Calculated properties

PBEsol with the coupling to phonons gives tetragonal AgBa2S2Br2 [I4/mmm] a Sommerfeld coefficient γ of 2.03 mJ/(mol K²).